DFT results

Q: What does DFT (r2SCAN) give for Ti2Co3NiGe4 [C222]?
A: The volume of the conventional unit cell is 274.3 Å³ and the number of formula units Z is 2.

Q: What does r2SCAN+U+rVV10 give for β′-MoO3 [P21/c]?
A: The volume of the conventional unit cell is 408.0 Å³, the number of formula units Z is 8 and the volume per atom is 12.75 Å³.

Task: estimate the DFT-PBEsol result for CuPTe3 [Cmc21, No. 36].
Answer: volume of the conventional unit cell (Z = 4) 514.1 Å³ and volume per atom 25.70 Å³

Task: estimate the DFT (r2SCAN) result for W2CoPt [Pmmm, No. 47].
Answer: volume of the conventional unit cell 57.48 Å³ and number of atoms in the cell 4

Task: estimate the r2SCAN+SOC result for Ag2ZnSiS2Se2 [Fmm2].
Answer: volume of the conventional unit cell (Z = 4) 716.7 Å³

Task: estimate the DFT-PBE result for SrAu2 [P6/mmm, No. 191].
Answer: volume of the conventional unit cell (3 atoms) 78.60 Å³

Q: What does hybrid DFT (HSE06) give for Pb4HgSe3Te2 [R3m, No. 160]?
A: The volume of the conventional unit cell (hexagonal axes) is 910.2 Å³ and the number of atoms in the cell is 30.

Q: What does DFT (r2SCAN) give for Ta2CrFe [Pm-3m, No. 221]?
A: The volume of the conventional unit cell is 230.9 Å³ and the number of atoms in the cell is 16.